Calculated properties

## Ba2CdSb2 [Cmc21]
DFT (r2SCAN) results
mean electron mass: 0.20 electron masses

## trigonal Sc₂S₃ (scandium sesquisulfide) [P3̄m1, no. 164]
r²SCAN+rVV10 results
energy above hull: 80 meV/atom
cohesive energy: 5.67 eV/atom
density: 2.87 g/cm³
observed: Sc2S3 (Fddd): cohesive energy = 5.71 eV per atom (heats of formation); Sc2S3 (Sc2S3 type, orthorhombic, Fddd): density = 2.89 g/cm³ (298 K)

## a-Al₀.₃₉Si₀.₃₁Hf₀.₂₁Zr₀.₀₉OxNy (N/(N+O) = 0.5)
r²SCAN+rVV10 results
remark: a learned potential made the glass; this method failed its lab check; its conductivities tend to be low
Allen-Feldman thermal conductivity (100 K): 0.366 W/(m K)
Allen-Feldman thermal conductivity (150 K): 0.557 W/(m K)
Allen-Feldman thermal conductivity (200 K): 0.707 W/(m K)
Allen-Feldman thermal conductivity (250 K): 0.821 W/(m K)
Allen-Feldman thermal conductivity (400 K): 1.02 W/(m K)
Allen-Feldman thermal conductivity (500 K): 1.09 W/(m K)

## orthorhombic CuAsS₂ [Pnma, no. 62]
r²SCAN+rVV10 results
elastic constant (C11): 118 GPa
elastic constant (C12): 19.1 GPa
elastic constant (C13): 14.9 GPa
elastic constant (C22): 109 GPa
elastic constant (C23): 35.6 GPa
elastic constant (C33): 61.3 GPa

## trigonal Fe₂LiKBr₈ [P3̄, no. 147]
r²SCAN+U+rVV10 results
field gradient's asymmetry (Fe): 0.21

## rhombohedral AgAuCl₆ [R3̄, no. 148]
DFT (r2SCAN) results
remark: without LO-TO splitting
top optical phonon: 308 cm⁻¹

## rhombohedral ZrTeHBr [R3m, no. 160]
BEEF-vdW results
lowest optical phonon at the zone centre (negative if imaginary): 99.57 cm⁻¹

## KRh2SbP [I4mm]
DFT (r2SCAN) results
permittivity at 633 nm (ε1): 10
permittivity at 633 nm (ε2): 8.2

## monoclinic hafnium dioxide, Si on the Hf site paired with a N interstitial defect
hybrid DFT (HSE06) results
remark: the host may rearrange around Si_Hf–N_i(-3)
net spin moment (charge -3): 0 μB

## rhombohedral Pt₃Y₈PSe₄ [R3̄m, no. 166], Pb on the Pt site, substituted fraction x = 1/6
DFT (r2SCAN) results
density of states within about 0.4 eV of the Fermi level: 0.572 states/eV per atom

## m-zirconium oxide, Cl on the O site paired with Y on the Zr site
PBE0 results
remark: the host may rearrange around Cl_O–Y_Zr(+2); the host may rearrange around Cl_O(+3)
binding energy (positive if they attract) (Cl_O(+3) + Y_Zr(-1) → Cl_O–Y_Zr(+2)): 0.85 eV

## tetragonal K₅Se₃ [I4/m, no. 87]
r²SCAN+rVV10 results
electron density of states mass: 4.2 m_e
effective density of conduction states at 300 K: 2.1e+20 per cm³
distance to the next conduction band: 3.34 eV
hole mass: 5.4 m_e
hole density of states mass: 4.4 m_e
effective density of valence states at 300 K: 2.3e+20 per cm³

## rhombohedral CsBe₂(BO₃)F₂ (CBBF) [R32, no. 155], conduction electrons
r²SCAN + SOC results
highest power factor over relaxation time (300 K): 3.0 ×10¹⁰ W/(m K² s)
highest power factor over relaxation time (600 K): 8.3 ×10¹⁰ W/(m K² s)
highest power factor over relaxation time (900 K): 15 ×10¹⁰ W/(m K² s)

## orthorhombic Zn₃Au₉Ca₂ [C222, no. 21]
DFT (r2SCAN) results
energy of formation: -0.5 eV per atom

## triclinic FeLa₂CaO₆ [P1̄, no. 2]
r²SCAN+U results
calculated band gap: 2.0 eV

## tetragonal AgGaS₂ (110)/orthorhombic SrCaGe (001) interface
r²SCAN+rVV10 with HSE06 band edges results
valence offset (film less substrate): -0.89 eV
conduction offset (film less substrate): 0.53 eV

## monoclinic MnCo₃MgO₈ [C2, no. 5], evaluated at temperature T = 600 K
r²SCAN+U results
lattice thermal conductivity (a): 14 W/(m K)
lattice thermal conductivity (b): 15 W/(m K)
lattice thermal conductivity (c): 8.4 W/(m K)

## hexagonal ZrHf₅ [P6̄2m, no. 189]
DFT (r2SCAN) results
plasma frequency: 3.84 eV
rms Fermi velocity: 4.50 ×10⁵ m/s
resistivity times mean free path: 15.6 ×10⁻¹⁶ Ω m²
lowest plasma frequency: 3.73 eV
highest plasma frequency: 4.06 eV
resistivity times mean free path along best axis: 12.9 ×10⁻¹⁶ Ω m²

## Ni₂Si deposited on Si (001), with Zn segregation
DFT (r2SCAN) results
interface energy: 1.24 J/m²

## tetragonal Ru₂SrP₂ [I4/mmm, no. 139]
DFT (r2SCAN) results
wavelength (dip in reflectance): 520 nm
reflectance (dip in reflectance): 37 %

## hexagonal AlSc₂ [P6₃/mmc, no. 194]
DFT (r2SCAN) results
elastic constant (C11): 147 GPa
elastic constant (C12): 59.2 GPa
elastic constant (C13): 25.4 GPa
elastic constant (C33): 151 GPa
elastic constant (C44): 52.8 GPa

## tetragonal SnGa₂MgAs₄ [I4̄2m, no. 121]
r²SCAN+rVV10 and r²SCAN results
strongest infrared line: 241 cm-1
strongest infrared line's intensity: 708 km/mol
total infrared intensity: 1750 km/mol
highest polar longitudinal frequency: 339 cm-1

## orthorhombic In₆AgCa [Cmmm, no. 65]
DFT (r2SCAN) results
field gradient Vzz (Ca): -0.64 ×10²¹ V/m²
field gradient's asymmetry (Ca): 0.84
quadrupole coupling size (Ca): 0.630 MHz
highest NQR line (Ca): 0.125 MHz
field gradient Vzz (Ag): 5.98 ×10²¹ V/m²
field gradient's asymmetry (Ag): 0.29

## orthorhombic ZnAuCuPt [Pmmm, no. 47]
DFT (r2SCAN) results
interband ε2 (3 eV): 10
interband ε2 (5 eV): 5.8

## hexagonal GaNiCr₄C₂ [P6̄m2, no. 187]
DFT-PBEsol results
remark: doubtful: two programs disagree under PBEsol
extinction coefficient at 589 nm: 3.773

## triclinic Na₃Fe(NH₃)(CN)₅·7H₂O [P1̄, no. 2], 57Fe Mössbauer resonance
r²SCAN+rVV10 results
isomer shift against α-iron (Fe): -0.14 mm/s
quadrupole splitting (Fe): 0.68 mm/s
field gradient Vzz (Fe): 4.06 ×10²¹ V/m²
field gradient's asymmetry (Fe): 0.14

## Be2ZnTe3 [Cc], (010) surface, 6.1 Å film
DFT (r2SCAN) results
surface electron affinity: 3.8 eV

## monoclinic SnIn₆Mg₂ [C2/m, no. 12]
DFT (r2SCAN) results
states at the Fermi level: 0.43 per eV per atom

## Pnma SrHfO3(010) on Fm-3m VN(100)
r²SCAN+rVV10 results
remark: an idealized interface; this method failed its lab check
inverse interface capacitance with frozen ions: 0.4 m²/F
added equivalent oxide thickness with frozen ions: 0.2 Å

## orthorhombic PdBaO₂ [Cmcm, no. 63]
DFT (r2SCAN) results
field gradient Vzz (Ba): -4.71 ×10²¹ V/m²
field gradient's asymmetry (Ba): 0.14
quadrupole coupling size (Ba): 26.9 MHz
highest NQR line (Ba): 13.5 MHz
field gradient Vzz (O): -8.78 ×10²¹ V/m²
field gradient's asymmetry (O): 0.16

## Ag2Al2STeSe2 [C2], +1% biaxial strain in the (001) plane, other dimensions held
DFT-PBEsol results
calculated band gap: 1.1 eV

## monoclinic Ga₂Au₈Ca [C2/m, no. 12]
hybrid DFT (HSE06) results
calculated band gap: 0.0 eV